{"compound": "Sc₃Ti₃Al₂Ge₂ (scandium titanium aluminum germanide)", "space_group": "P4mm, no. 99", "method": "GGA-PBE", "unit cell volume (20 atoms) [Å³]": 366.0, "volume per atom [Å³]": 18.30}
{"compound": "Hg₃SSe₂", "space_group": "P3m1, no. 156", "method": "HISS", "unit cell volume (Z = 2) [Å³]": 331.7, "volume per atom [Å³]": 27.64}